Computed values

With r2SCAN+U, we obtain for K2Ni2Mo3O12 (P21/c) an energy above the convex hull of 0.0 meV per atom and a mass per unit volume of 3.83 g/cm³.

Calculations on CdPd2F6 (P-1) with r²SCAN yield an energy above the convex hull of 98 meV per atom, an E_coh of 3.29 eV/atom and a mass per unit volume of 5.21 g/cm³.

With r2SCAN+rVV10, we obtain for Rb3ErY2S6 (C2/m) (remark: 4f levels left out) an energy above the convex hull of 0.0 meV per atom and a mass per unit volume of 4.11 g/cm³.

With r2SCAN+rVV10, we obtain for Ba2SnSb2 (Cmc21) an energy above the convex hull of 3 meV per atom, an E_coh of 3.70 eV/atom, a mass per unit volume of 5.58 g/cm³ and a formation energy with SOC of -0.997 eV/atom.

With r2SCAN+rVV10, we obtain for Cd(IO3)2 (P212121) an energy above the convex hull of 6 meV per atom, an E_coh of 3.02 eV/atom, a mass per unit volume of 5.51 g/cm³ and a formation energy with SOC of -0.633 eV/atom. Measurements on Cd(IO3)2 (phase not stated) find a density of 6.43 g/cm³ (298 K).

Calculations on K3BiCd2O6 (C2/m) with r²SCAN yield an energy above the convex hull of 0.0 meV per atom, an E_coh of 3.43 eV/atom, a mass per unit volume of 5.87 g/cm³ and a formation energy with SOC of -1.388 eV/atom.

With r²SCAN, we obtain for Fr2Cu3ZrF12 (R-3m) an energy above the convex hull of 0.0 meV per atom, a mass per unit volume of 5.18 g/cm³ and a formation energy with SOC of -2.750 eV/atom.

With r2SCAN+rVV10, we obtain for RaSb2F12 (C2) an energy above the convex hull of 0.0 meV per atom, an E_coh of 4.09 eV/atom, a mass per unit volume of 4.90 g/cm³ and a formation energy with SOC of -2.892 eV/atom.